Computed values

SevenNet-l3i5 (machine-learned potential) gives triclinic ordered Ag2Sn0.5Ge0.5 (space group P1) a unit cell volume of 116.7 Å³ and a number of atoms in the cell of 6. r2SCAN predicts that tetragonal ThVGe (thorium vanadium germanide) (space group P4/nmm) has a cell volume V (Z = 2) of 129.4 Å³ and a volume per atom of 21.56 Å³. PBE+D3(BJ) gives rhombohedral WSeTe (space group R3m) a volume of the unit cell (hexagonal axes) of 197.7 Å³ and a number of atoms in the cell of 9. r2SCAN+D3 predicts that monoclinic C2HN3Cl4 (space group P21/m) has a unit cell volume (Z = 2) of 399.4 Å³. HSE06 gives cubic ordered Ta0.25Nb0.75CoSi (space group P-43m) a unit cell volume of 172.7 Å³, a number of atoms in the cell of 12 and a volume per atom of 14.39 Å³. r2SCAN predicts that monoclinic RbKWO4 (rubidium potassium tungsten oxide) (space group Cm) has a volume of the conventional unit cell of 542.4 Å³, a number of formula units Z of 4 and a volume per atom of 19.37 Å³. r2SCAN predicts that cubic MgIr3B (magnesium iridium boride) (space group Pm-3m) has a cell volume of 68.25 Å³ and a number of atoms in the cell of 5. r2SCAN predicts that triclinic MgBe3V8O24 (magnesium beryllium vanadium oxide) (space group P1) has a cell volume V of 806.8 Å³, a number of formula units Z of 1 and a volume per atom of 22.41 Å³. r2SCAN gives monoclinic Zr3NbSb (zirconium niobium antimonide) (space group C2/m) a unit-cell volume (20 atoms) of 433.2 Å³ and a volume per atom of 21.66 Å³. PET-OMAD-S (machine-learned potential) predicts that BeZn5S3Te3 (space group P3m1) has a unit cell volume of 270.5 Å³ and a number of formula units Z of 1. r2SCAN gives CoPd2Al3 (space group P4/mmm) a unit cell volume (Z = 1) of 79.81 Å³. LDA predicts that tetragonal TiRuPtAl intermetallic (space group P4mm) has a cell volume of 55.69 Å³ and a number of formula units Z of 1. r2SCAN+rVV10 gives hexagonal RbYTe2 (rubidium yttrium telluride) (space group P63/mmc) a cell volume V (Z = 2) of 294.3 Å³. rVV10 predicts that monoclinic ordered SbScSe0.5S1.5Te (space group Cm) has a conventional cell volume of 541.8 Å³ and a number of atoms in the cell of 20. PET-OMat-S (machine-learned potential) predicts that Zn2SSe (space group R3m) has a unit cell volume (hexagonal axes) of 262.6 Å³, a number of formula units Z of 3 and a volume per atom of 21.88 Å³. PBEsol predicts that rhombohedral SrMgPd2 intermetallic (space group R-3m) has a unit cell volume (hexagonal axes) of 270.9 Å³, a number of atoms in the cell of 12 and a volume per atom of 22.58 Å³. rVV10 gives monoclinic VSn3S3Se5 (space group Pm) a unit cell volume of 299.7 Å³ and a number of formula units Z of 1. LDA predicts that rhombohedral IrAl4 intermetallic (space group R-3m) has a conventional cell volume (hexagonal axes) of 226.7 Å³ and a number of atoms in the cell of 15. r2SCAN+rVV10 predicts that rhombohedral CdSb2Br2 (space group R-3m) has a unit cell volume (hexagonal axes, Z = 3) of 484.2 Å³. PBEsol gives trigonal CsHgBiF6 (cesium mercury bismuth fluoride) (space group P312) a unit cell volume of 207.1 Å³ and a number of formula units Z of 1. PBEsol predicts that rhombohedral Ca4Ni4Si3Ge (space group R3) has a volume of the unit cell (hexagonal axes) of 677.6 Å³, a number of formula units Z of 3 and a volume per atom of 18.82 Å³. PBEsol predicts that tetragonal CaFePdSi2 (calcium iron palladium silicide) (space group I-4m2) has a conventional cell volume (10 atoms) of 158.1 Å³. r2SCAN predicts that Ca2MgN2 (space group I4/mmm) has a unit cell volume of 169.2 Å³ and a number of formula units Z of 2. PBE predicts that trigonal La2YSc3O9 (lanthanum yttrium scandium oxide) (space group P-3m1) has a unit cell volume (15 atoms) of 203.4 Å³ and a volume per atom of 13.56 Å³. WC gives orthorhombic BaCaIn2N2 (barium calcium indium nitride) (space group Imma) a unit cell volume of 501.2 Å³ and a number of formula units Z of 4. PBEsol predicts that cubic MnPtAgAl intermetallic (space group F-43m) has a conventional cell volume (Z = 4) of 237.7 Å³ and a volume per atom of 14.85 Å³. r2SCAN+rVV10 gives RbNaSn2F6 (space group R-3) a unit-cell volume (hexagonal axes) of 573.3 Å³ and a number of formula units Z of 3. optB86b-vdW gives tetragonal Pt2AuIn intermetallic (space group P4/mmm) a volume of the unit cell of 67.47 Å³ and a number of atoms in the cell of 4. r2SCAN gives monoclinic HgCdO2 (mercury cadmium oxide) (space group C2/m) a cell volume of 127.8 Å³ and a number of formula units Z of 2. r2SCAN gives tetragonal Hf4NiGe (hafnium nickel germanide) (space group I422) a unit-cell volume (12 atoms) of 223.0 Å³. r2SCAN predicts that tetragonal Mn2PtGe (manganese platinum germanide) (space group P4/mmm) has a cell volume (4 atoms) of 59.00 Å³ and a volume per atom of 14.75 Å³. r2SCAN predicts that CaAcBC2 (space group P21/m) has a cell volume V of 176.9 Å³ and a number of formula units Z of 2.